DFT results

| crystal | space group | method | result |
|---|---|---|---|
| monoclinic Y5S6 | C2/m, No. 12 | r²SCAN | plasma frequency 4.26 eV; rms Fermi velocity 6.68 ×10⁵ m/s; resistivity times mean free path 18.7 ×10⁻¹⁶ Ω m²; lowest plasma frequency 3.82 eV; highest plasma frequency 4.66 eV; resistivity times mean free path along best axis 15.8 ×10⁻¹⁶ Ω m² |
| rhombohedral ZnCuPdSr | R3m, No. 160 | r²SCAN | plasma frequency 5.44 eV; rms Fermi velocity 7.79 ×10⁵ m/s; resistivity times mean free path 13.9 ×10⁻¹⁶ Ω m²; lowest plasma frequency 3.07 eV; highest plasma frequency 6.29 eV; resistivity times mean free path along best axis 10.9 ×10⁻¹⁶ Ω m² |
| hexagonal AuYGe | P-62m, No. 189 | r²SCAN | plasma frequency 1.27 eV; rms Fermi velocity 3.27 ×10⁵ m/s; resistivity times mean free path 115 ×10⁻¹⁶ Ω m²; lowest plasma frequency 0.93 eV; highest plasma frequency 1.78 eV; resistivity times mean free path along best axis 60.9 ×10⁻¹⁶ Ω m² |
| orthorhombic Ir2Mg2Sc | Cmmm, No. 65 | r²SCAN | plasma frequency 5.07 eV; rms Fermi velocity 7.71 ×10⁵ m/s; resistivity times mean free path 15.9 ×10⁻¹⁶ Ω m²; lowest plasma frequency 4.46 eV; highest plasma frequency 6.11 eV; resistivity times mean free path along best axis 11.8 ×10⁻¹⁶ Ω m² |
| orthorhombic PtRh2Ti3 | Cmmm, No. 65 | r²SCAN | plasma frequency 4.81 eV; rms Fermi velocity 3.97 ×10⁵ m/s; resistivity times mean free path 9.71 ×10⁻¹⁶ Ω m²; lowest plasma frequency 4.41 eV; highest plasma frequency 5.30 eV; resistivity times mean free path along best axis 8.73 ×10⁻¹⁶ Ω m² |
| La4Rh3Pd | Pmm2 | r²SCAN | plasma frequency 3.72 eV; rms Fermi velocity 5.73 ×10⁵ m/s; resistivity times mean free path 20.9 ×10⁻¹⁶ Ω m²; lowest plasma frequency 3.58 eV; highest plasma frequency 3.93 eV; resistivity times mean free path along best axis 18.9 ×10⁻¹⁶ Ω m² |
| Sr2MgNi2 | Immm | r²SCAN | plasma frequency 3.82 eV; rms Fermi velocity 4.99 ×10⁵ m/s; resistivity times mean free path 17.8 ×10⁻¹⁶ Ω m²; lowest plasma frequency 3.11 eV; highest plasma frequency 4.23 eV; resistivity times mean free path along best axis 14.7 ×10⁻¹⁶ Ω m² |
| rhombohedral CuRh3Y2 | R-3m, No. 166 | r²SCAN | plasma frequency 4.02 eV; rms Fermi velocity 3.76 ×10⁵ m/s; resistivity times mean free path 12.2 ×10⁻¹⁶ Ω m²; lowest plasma frequency 4.00 eV; highest plasma frequency 4.07 eV; resistivity times mean free path along best axis 12.2 ×10⁻¹⁶ Ω m² |
| tetragonal Mo2V5Ti | I4/mmm, No. 139 | r²SCAN | plasma frequency 6.31 eV; rms Fermi velocity 4.38 ×10⁵ m/s; resistivity times mean free path 6.19 ×10⁻¹⁶ Ω m²; lowest plasma frequency 6.27 eV; highest plasma frequency 6.33 eV; resistivity times mean free path along best axis 6.12 ×10⁻¹⁶ Ω m² |
| Ca3Cu4Sn7 | C2/m | r²SCAN | plasma frequency 3.98 eV; rms Fermi velocity 6.74 ×10⁵ m/s; resistivity times mean free path 22.2 ×10⁻¹⁶ Ω m²; lowest plasma frequency 3.29 eV; highest plasma frequency 4.79 eV; resistivity times mean free path along best axis 15.8 ×10⁻¹⁶ Ω m² |
| Co6Nb7 mu phase | - | r²SCAN | plasma frequency 2.13 eV; rms Fermi velocity 1.58 ×10⁵ m/s; resistivity times mean free path 18.8 ×10⁻¹⁶ Ω m²; lowest plasma frequency 2.01 eV; highest plasma frequency 2.19 eV; resistivity times mean free path along best axis 17.8 ×10⁻¹⁶ Ω m² |
| orthorhombic RaAsF | Cmcm, No. 63 | r²SCAN+rVV10 | plasma frequency 3.22 eV; rms Fermi velocity 7.40 ×10⁵ m/s; resistivity times mean free path 37.9 ×10⁻¹⁶ Ω m²; lowest plasma frequency 0.22 eV; highest plasma frequency 5.15 eV; resistivity times mean free path along best axis 16.7 ×10⁻¹⁶ Ω m² |
| orthorhombic CuIr2Sr2 | Immm, No. 71 | r²SCAN | plasma frequency 3.97 eV; rms Fermi velocity 7.00 ×10⁵ m/s; resistivity times mean free path 22.9 ×10⁻¹⁶ Ω m²; lowest plasma frequency 1.76 eV; highest plasma frequency 6.32 eV; resistivity times mean free path along best axis 9.36 ×10⁻¹⁶ Ω m² |
| orthorhombic Ti5Ge2As2 | Cmce, No. 64 | r²SCAN | plasma frequency 1.84 eV; rms Fermi velocity 2.50 ×10⁵ m/s; resistivity times mean free path 39.0 ×10⁻¹⁶ Ω m²; lowest plasma frequency 1.70 eV; highest plasma frequency 1.92 eV; resistivity times mean free path along best axis 35.3 ×10⁻¹⁶ Ω m² |
| monoclinic Pd6Ni2Ti | C2/m, No. 12 | r²SCAN | plasma frequency 3.44 eV; rms Fermi velocity 2.77 ×10⁵ m/s; resistivity times mean free path 14.1 ×10⁻¹⁶ Ω m²; lowest plasma frequency 3.12 eV; highest plasma frequency 3.84 eV; resistivity times mean free path along best axis 12.3 ×10⁻¹⁶ Ω m² |
| cubic InZnRhTi | F-43m, No. 216 | r²SCAN | plasma frequency 1.28 eV; rms Fermi velocity 1.73 ×10⁵ m/s; resistivity times mean free path 57.2 ×10⁻¹⁶ Ω m² |
| monoclinic AgMg3Sc | C2/m, No. 12 | r²SCAN | plasma frequency 3.62 eV; rms Fermi velocity 4.12 ×10⁵ m/s; resistivity times mean free path 17.2 ×10⁻¹⁶ Ω m²; lowest plasma frequency 3.32 eV; highest plasma frequency 3.85 eV; resistivity times mean free path along best axis 15.8 ×10⁻¹⁶ Ω m² |
| tetragonal Sn2Mn2Sc | I4/mmm, No. 139 | r²SCAN | plasma frequency 3.58 eV; rms Fermi velocity 5.02 ×10⁵ m/s; resistivity times mean free path 22.1 ×10⁻¹⁶ Ω m²; lowest plasma frequency 3.34 eV; highest plasma frequency 4.01 eV; resistivity times mean free path along best axis 17.0 ×10⁻¹⁶ Ω m² |
| tetragonal GaHf4P | P4/mcc, No. 124 | r²SCAN | plasma frequency 3.32 eV; rms Fermi velocity 4.63 ×10⁵ m/s; resistivity times mean free path 23.1 ×10⁻¹⁶ Ω m²; lowest plasma frequency 2.53 eV; highest plasma frequency 4.50 eV; resistivity times mean free path along best axis 13.9 ×10⁻¹⁶ Ω m² |
| orthorhombic RhPdO3 | Cmmm, No. 65 | r²SCAN | plasma frequency 1.39 eV; rms Fermi velocity 1.80 ×10⁵ m/s; resistivity times mean free path 48.3 ×10⁻¹⁶ Ω m²; lowest plasma frequency 1.26 eV; highest plasma frequency 1.61 eV; resistivity times mean free path along best axis 38.3 ×10⁻¹⁶ Ω m² |
| monoclinic RhCo3Se8 | C2/m, No. 12 | r²SCAN+rVV10 | plasma frequency 3.75 eV; rms Fermi velocity 3.96 ×10⁵ m/s; resistivity times mean free path 15.4 ×10⁻¹⁶ Ω m²; lowest plasma frequency 2.86 eV; highest plasma frequency 4.16 eV; resistivity times mean free path along best axis 12.6 ×10⁻¹⁶ Ω m² |
| SrMgRh | P-62m | r²SCAN | plasma frequency 2.59 eV; rms Fermi velocity 3.39 ×10⁵ m/s; resistivity times mean free path 26.5 ×10⁻¹⁶ Ω m²; lowest plasma frequency 2.51 eV; highest plasma frequency 2.73 eV; resistivity times mean free path along best axis 25.8 ×10⁻¹⁶ Ω m² |
| monoclinic Pd5Sb2Se2 | C2/m, No. 12 | r²SCAN | plasma frequency 3.45 eV; rms Fermi velocity 4.69 ×10⁵ m/s; resistivity times mean free path 20.3 ×10⁻¹⁶ Ω m²; lowest plasma frequency 2.84 eV; highest plasma frequency 3.78 eV; resistivity times mean free path along best axis 16.8 ×10⁻¹⁶ Ω m² |
| BaCa3Au2 | C2/m | r²SCAN | plasma frequency 2.48 eV; rms Fermi velocity 3.35 ×10⁵ m/s; resistivity times mean free path 29.8 ×10⁻¹⁶ Ω m²; lowest plasma frequency 2.31 eV; highest plasma frequency 2.66 eV; resistivity times mean free path along best axis 26.3 ×10⁻¹⁶ Ω m² |